Computed values

Task: estimate the DD-RSH-CAM result for interstitial Si in orthorhombic BaN2Si (Cmce, No. 64) (remark: further charges may be stable).
Answer: trap level E_t − E_v (+4/+3) 0.86 eV, trap depth E_c − E_t (+4/+3) 3.94 eV, trap level E_t − E_v (+3/+2) 1.28 eV, trap depth E_c − E_t (+3/+2) 3.51 eV, trap level E_t − E_v (+2/+1) 1.73 eV and trap depth E_c − E_t (+2/+1) 3.07 eV

Q: What does HSE give for an O-site vacancy in monoclinic As2BaO6 (C2/c, No. 15) (site 8f at 0.18 0.38 0.04)?
A: The trap level E_t − E_v (+2/0) is 2.34 eV and the trap depth E_c − E_t (+2/0) is 2.66 eV.